crystal  space group  system  functional  result
orthorhombic YbSeO3Cl  Pnma  -  r2SCAN  nearest-neighbour Se–O distance 1.67 Å; nearest-neighbour Yb–O distance 2.16 Å; nearest-neighbour Yb–Cl distance 2.67 Å
tetragonal Zn3PtPdIrCoCr  P4mm  -  r2SCAN  net magnetization 0.34 μB per atom
tetragonal GaCuAg2S4  I-4  -  r2SCAN  P(EF) 8 %
triclinic Rb2Sb2STe3  P1  -  AM05  directionally averaged hole effective mass (harmonic mean) 1.450 mₑ
MoSi2-type AlAu2  I4/mmm  -1% biaxial strain in the (001) plane  MACE-MPA-0 (machine-learned potential)  lowest zone-center optical phonon frequency (negative if imaginary) 82.15 cm^-1
tetragonal InPt7Pr12  I4/mcm  -  r2SCAN  5d-projected electron count per Pr site in the occupied bands 2.2; Pr 5d-band center vs. EF (occupied states) -2.07 eV; 5d-projected electron count per Pt site in the occupied bands 8.9; Pt 5d-band center vs. EF (occupied states) -3.44 eV; 5s-projected electron count per In site in the occupied bands 1.3; In 5s-band center vs. EF (occupied states) -5.46 eV
GeSe2  Fdd2  As on Ge's site, site 16b at 0.12 0.14 -0.02, in the growth that favours it most  r2SCAN+rVV10 with HSE06 band edges  defect formation energy E^f for a mid-gap Fermi level 0.95 eV
LiCoCr4S8  F-43m  (310) surface  r2SCAN  E_surf 0.77 J/m²